DFT results

r2SCAN run on orthorhombic Fe₁₀LuV₂ in Immm finished: compression modulus = 138 GPa
r2SCAN run on Sr2RhPd3In4 in P-4m2 finished: compression modulus = 77 GPa
r²SCAN+U run on trigonal Ba₅Cr₅O₁₄ in P3̄m1 finished: compression modulus = 110 GPa
r2SCAN run on tetragonal AlTa₃ in P4/mmm finished: compression modulus = 186 GPa
r2SCAN run on hexagonal ordered Ba₀.₅Sr₀.₅Ni₂Ge in P6̄m2 finished: compression modulus = 78 GPa
r2SCAN run on La3Ta2N6 in I4/mmm finished: compression modulus = 172 GPa
r2SCAN run on tetragonal La₄PbSe₃ in I4/mmm finished: compression modulus = 63 GPa
r2SCAN run on orthorhombic GaPd₂Sr₂ in Fdd2 finished: compression modulus = 54 GPa